DFT results

According to LDA, Tl2Ga2AlSb5 (No. 160) has a unit-cell volume (hexagonal axes, 30 atoms) of 929.8 Å³.
According to PBE, NiCuAl2 (No. 225) has a unit-cell volume (16 atoms) of 202.2 Å³.
At the MACE-MPA-0 (machine-learned potential) level, Pb3GeSn2 (No. 44) shows a unit-cell volume (12 atoms) of 439.9 Å³.
At the HSEsol+SOC level, ZrAuZn2 (Fm-3m) shows a unit-cell volume (16 atoms) of 257.1 Å³.
According to PBEsol, Hf5TiFe4Ni2 (No. 139) has a unit-cell volume of 352.4 Å³ and a number of formula units Z of 2.
At the r2SCAN level, BaPt2Ge2 (No. 139) shows a unit-cell volume of 215.2 Å³, a number of atoms in the cell of 10 and a volume per atom of 21.52 Å³.
At the vdW-DF2 level, BiSbS2Te (No. 10) shows a unit-cell volume (Z = 2) of 315.7 Å³.
According to OFR2, Na2AgRhCl6 (Fm-3m) has a unit-cell volume of 941.3 Å³, a number of atoms in the cell of 40 and a volume per atom of 23.53 Å³.
According to r2SCAN, Fe5NiGa6 (No. 65) has a unit-cell volume (24 atoms) of 306.7 Å³.
According to LDA, rocksalt LaS (No. 225) has a unit-cell volume (8 atoms) of 192.2 Å³.
According to PET-OMAD-S (machine-learned potential), BaLa3 (No. 123) (remark: doubtful: it relaxed to a cell whose proportions differ from the given one's by over 8%) has a unit-cell volume of 154.2 Å³ and a number of atoms in the cell of 4.
According to rev-vdW-DF2, SnAs4Se7 (No. 164) has a unit-cell volume (12 atoms) of 283.1 Å³.
According to PBEsol, B2NP (R3m) has a unit-cell volume (hexagonal axes) of 104.5 Å³, a number of formula units Z of 3 and a volume per atom of 8.709 Å³.
According to r2SCAN, La3Al (No. 221) has a unit-cell volume (4 atoms) of 124.1 Å³ and a volume per atom of 31.03 Å³.
At the PBE level, In3GaO6 (No. 146) shows a unit-cell volume (hexagonal axes) of 372.3 Å³ and a number of formula units Z of 3.
At the r2SCAN level, V8Ir (I4/mmm) shows a unit-cell volume (18 atoms) of 238.2 Å³.